- Gd2LuAlS6 (P2_1/c): DFT-r2SCAN calculated energy band gap 2.31 eV